Computed values

* NbFeB₃ (Cmcm, no. 63): DFT (r2SCAN) largest site-resolved magnetic moment 1.82 Bohr magnetons, saturation magnetic polarisation J_s 0.00 T, absolute DOS spin polarization at E_F 0.00 %, magnetic energy difference ΔE = E_other − E_FM (lowest-energy other order) -51 meV per magnetic atom
* Na₄PdIn₃O₈ (C2/m, no. 12): hybrid DFT (HSE06) highest Pd on-site moment magnitude within atom-centered spheres 0.56 Bohr magnetons, highest O on-site moment magnitude within atom-centered spheres 0.15 Bohr magnetons
* AgAsTeO₆ (P-31c, no. 163), Si incorporated on the As sublattice (Si_As): r²SCAN with HSE06 band edges (remark: further charges may be stable) zero-phonon line for electron capture in charge state 0 1.45 eV, reorganization energy for electron capture by the q = 0 defect 0.28 eV, mean phonon energy ħω for electron capture at q = 0 60 meV, lower bound on the electron–phonon coupling strength (Huang–Rhys S) for electron capture at defect charge 0 4.7, classical energy barrier to non-radiative electron capture by the defect in charge state 0 1.21 eV, peak photon energy emitted if electron capture by the 0 charge state is radiative 1.17 eV
* Ca₁₄Zn₄Al₁₂O₃₅ (F23, no. 196): DFT (r2SCAN) energy above the ground-state hull 64 meV per atom, cohesion energy 5.77 eV atom⁻¹, mass density 3.46 g/cm^3
* CaCu5-type SrCu5 (P6/mmm): DFT (r2SCAN) calculated bandgap energy 0.0 eV
* melt-quenched amorphous germanium-antimony-sulfur (19 at.% Ge, 49 at.% Sb and 32 at.% S): r²SCAN+rVV10 (remark: a learned potential made the glass; its conductivities tend to be high) minimum thermal conductivity κ_min at 300 K from the Cahill model 0.35 W m-1 K-1, Cahill-Pohl minimum thermal conductivity at high temperature 0.36 W m-1 K-1, longitudinal sound velocity v_l 2.83 km/s, shear-wave velocity V_S 1.59 km/s
* Tl₂CaMgBr₆ (R-3, no. 148): r²SCAN+rVV10 shifted to the HSE06 gap static refractive index n(0) 1.96, high-frequency dielectric constant 3.86, refractive index n (λ = 589 nm) 2.02, zero-frequency electronic birefringence Δn(0) 0.036, birefringence at 589 nm 0.040, reciprocal dispersive power 24
* NbNi₅ (F-43m, no. 216): DFT (r2SCAN) real part of the relative permittivity at 633 nm -7.5, absorptive part ε_2 of the complex permittivity for 633 nm light 24
* NpCuTe2 (P21/c): DFT-LDA formation energy -0.2 eV atom⁻¹
* Cu on BeTe(110): r²SCAN with HSE06 band edges (remark: this method failed a lab check: a barrier's change between two contacts on one III–V crystal; this method failed a lab check: a barrier's change between two nitrides or other such compounds on Si or Ge) Schottky barrier Φ_n 1.77 eV, Schottky barrier Φ_p 0.637 eV
* SrIn₂Sn₂ (P-3m1, no. 164): DFT (r2SCAN) In 5s PDOS per atom integrated over occupied states 1.1, centroid of the occupied In 5s PDOS (E_F = 0) -5.91 eV, In 5p PDOS per atom integrated over occupied states 1.9, centroid of the occupied In 5p PDOS (E_F = 0) -3.61 eV, Sn 5s PDOS per atom integrated over occupied states 1.4, centroid of the occupied Sn 5s PDOS (E_F = 0) -7.37 eV
* SrMnF5 (C2/c): spin-polarised G0W0 from HSE06 energy of the lowest unoccupied d state relative to the CBM (G0W0 on HSE06) 0.00 eV